Compound  Theory  Energy above hull (E_hull) [meV per atom]  D(EF) [per eV per atom]  Bare electronic specific heat coefficient γ [mJ/(mol K²)]  ρ_calc [g/cc]
quadruple perovskite CeCu3Mn4O12  r2SCAN+U  0.0  0.21  9.8  6.28